First-principles data

vdW-DF-cx run on 1T-RhTe2 (space group P-3m1) finished: total spin moment = 0.00 μB/formula unit
r2SCAN+rVV10 run on tetragonal Fe3Co2Rh (space group P4/mmm) finished: net magnetic moment = 14.01 μB/formula unit